Task: estimate the DFT-r2SCAN result for Sc2(CN2)3 (R-3c).
Answer: axial strain εa (%) at a volume strain of 1% 0.50 and Δc/c (%) per 1% ΔV/V 0.00

Task: estimate the DFT-r2SCAN result for TiV₂C₃ (C2/m, no. 12).
Answer: magnetic moment 0.0 μB/atom

Task: estimate the DFT-r2SCAN result for Rb₃NaPu₂O₉ (P-3m1, no. 164).
Answer: energy above the convex hull 48 meV/atom, cohesive energy 4.65 eV per atom, mass density 6.29 g/cm³ and E_form (SOC) -2.366 eV per atom

Q: What does DFT-r2SCAN give for Ag₂GeSiS₄ (Fmm2, no. 42)?
A: The mass density is 4.290 g/cm³, the average nearest-neighbor distance is 2.276 Å, the unit cell dimension a is 7.046 Å, the cell parameter along the b axis is 8.782 Å, the c lattice constant is 11.13 Å and the average distance from the S site to its 4 nearest neighbors is 2.467 Å.